DFT results

compound; symmetry; case; theory; electronic permittivity, as AMSET was given it
pyrite-type MgSe2; Pa-3; temperature: 600, bands: hse06, carriers: holes, doping: 19; perturbation theory (r2SCAN); 6.5
NaAgSb2; Pna21; temperature: 900, bands: hse06, carriers: electrons, doping: 19; perturbation theory (r2SCAN); 14.7
BaLaCuS3; Pnma; -; perturbation theory (r2SCAN); 6.6